Simulation summary

La₃AlGe (Pmc2₁) by r2SCAN => unit cell volume 301.4 Å³, number of formula units Z 2, volume per atom 30.14 Å³
InAl3P4 (Amm2) by GFN1-xTB (tight binding) => cell volume V 363.5 Å³, number of atoms in the cell 16
zircon-type bismuth vanadium tetraoxide by LDA => unit-cell volume (Z = 4) 329.4 Å³
BeSnB₂O₅ (P2₁/c) by r2SCAN => volume of the unit cell (Z = 4) 396.7 Å³
NiCuAuSe (Pmm2) by r2SCAN+rVV10 => unit cell volume 242.1 Å³, number of formula units Z 4, volume per atom 15.13 Å³
Mg₅ZnO₆ (C2/m) by PET-MAD-S 1.6 (machine-learned potential) => volume of the conventional unit cell (Z = 2) 224.3 Å³, volume per atom 9.345 Å³
Y2CoIr2Rh (C2/m) by MACE-MPA-0 (machine-learned potential) => unit-cell volume 211.0 Å³, number of atoms in the cell 12
Y₂CoCdC (P4/mmm) by r2SCAN => volume of the unit cell 94.95 Å³, number of formula units Z 1
NaNiSe₂ (C2/c) by PBEsol => unit cell volume 330.5 Å³, number of formula units Z 4, volume per atom 20.66 Å³
Ag₂PdCl₆ (Fm3̄m) by HSEsol => unit cell volume 790.6 Å³, number of formula units Z 4
Ni₂Ir₂S₅ (C2/c) by r2SCAN+rVV10 => cell volume V 570.6 Å³, number of formula units Z 4
gallium monoselenide (C2/m) by r2SCAN+rVV10 => cell volume V (24 atoms) 629.8 Å³
Y₃GaO₆ (R3) by CHGNet 0.3.0 (machine-learned potential) => volume of the unit cell (hexagonal axes, 30 atoms) 405.5 Å³
SrYAu₂Ga₂ (P3̄m1) by MACE-MPA-0 (machine-learned potential) => unit cell volume (Z = 1) 140.9 Å³
ZrS2 (R-3m) by r2SCAN+D3(BJ) => volume of the conventional unit cell (hexagonal axes, 18 atoms) 413.4 Å³
BaSrHf₂O₆ (R3m) by LDA => volume of the unit cell (hexagonal axes) 412.6 Å³, number of formula units Z 3